Calculated properties

formula; space group; case; method; bulk modulus B_0 [GPa]; measured
Y4P2SeS; P2/m; -; r2SCAN; 89; -
CoCu3In6; P3m1; -; r2SCAN; 89; -
Cr2GeC MAX phase; -; -; rVV10; 176; bulk modulus = 165 GPa (sound velocities)
Rh2MoO6; P4_2/mnm; -; r2SCAN; 252; -
C13H20Br2O5; P1; -; r2SCAN+rVV10; 12; -
Ta4ReWMnCr; Pmm2; 1/1 superlattice; PET-OMat-S (machine-learned potential); 239; -
ZnGa2Te2Se2; C2; -; PBEsol+U+D3(BJ)-ATM; 44; -
Sc3CrO6; R-3; -; r2SCAN+U; 191; -